OFR2 gives Ni3Sn (I4/mmm) a unit-cell volume (Z = 2) of 99.58 Å³.
DFT-r2SCAN gives NaTaS2 (P6_3/mmc) a unit-cell volume of 140.7 Å³ and a number of atoms in the cell of 8.
mBEEF gives Cd3SSeTe (Cm) a conventional cell volume of 359.6 Å³, a number of formula units Z of 2 and a volume per atom of 29.97 Å³.
DFT-r2SCAN predicts that Pd4CuSi3 (P4/mmm) has a conventional cell volume of 109.6 Å³, a number of atoms in the cell of 8 and a volume per atom of 13.70 Å³.
DFT-r2SCAN predicts that La4Mg (I4/m) has a volume of the unit cell of 342.2 Å³ and a number of atoms in the cell of 10.
DFT-r2SCAN gives AgP2 (P2_1/c) a volume of the conventional unit cell of 227.4 Å³, a number of formula units Z of 4 and a volume per atom of 18.95 Å³.
DFT-r2SCAN gives Ba2HgS3 (Pnma) a unit cell volume of 688.4 Å³ and a number of atoms in the cell of 24.
DFT-PBEsol gives Fr2LiScBr2Cl4 (I4/mmm) a unit-cell volume (Z = 2) of 568.7 Å³.
DFT-PBEsol gives B2 AuMn (remark: not the ground state) a unit cell volume (2 atoms) of 31.83 Å³.
DFT-r2SCAN gives CaMg4Ag2 (I4/mmm) a unit-cell volume (14 atoms) of 303.7 Å³.
DFT (LDA) gives Sc2AlHg (Fm-3m) a unit cell volume (Z = 4) of 310.8 Å³.
DFT-HSE06 gives Ag2ZnO2 (P4_12_12) a cell volume V of 288.2 Å³, a number of formula units Z of 4 and a volume per atom of 14.41 Å³.
PBE+D3(BJ) predicts that As (C2/m) has a cell volume (2 atoms) of 38.96 Å³.
DFT-PBE predicts that Cs2Au4Si (F-43m) has a unit cell volume of 868.8 Å³ and a number of atoms in the cell of 28.
r²SCAN+rVV10 predicts that Y3(C6N9)(CN2)3 (C2/m) has a unit-cell volume (Z = 4) of 1631 Å³.
PET-OMAD-S+D3(BJ) (machine-learned potential) predicts that Mg3ICl5 (P31m) has a unit-cell volume (9 atoms) of 209.8 Å³.
DFT-PBEsol predicts that La4Pt2Pd2As3P (Pmm2) has a unit cell volume (12 atoms) of 257.5 Å³.
DFT-r2SCAN predicts that K2TlYO4 (P2/m) has a unit cell volume (8 atoms) of 127.5 Å³.
DFT-PBEsol predicts that Sn2CuTe2F2 (P-4m2) has a unit cell volume (Z = 1) of 147.8 Å³.
DFT-r2SCAN predicts that Li2InBS4 (I-4) has a cell volume V (Z = 2) of 300.1 Å³.
PBEsol+D3 predicts that Ga3Al2As5 (R3m) has a unit cell volume (hexagonal axes) of 685.5 Å³, a number of formula units Z of 3 and a volume per atom of 22.85 Å³.
DFT-r2SCAN predicts that CrPd3H (Pm-3m) has a conventional cell volume (5 atoms) of 62.05 Å³.
DFT-r2SCAN predicts that ZrRuFeSn (F-43m) has a volume of the unit cell of 254.6 Å³ and a number of formula units Z of 4.
r²SCAN+rVV10 gives Cs2PtS2 (Immm) a conventional cell volume of 283.9 Å³, a number of formula units Z of 2 and a volume per atom of 28.39 Å³.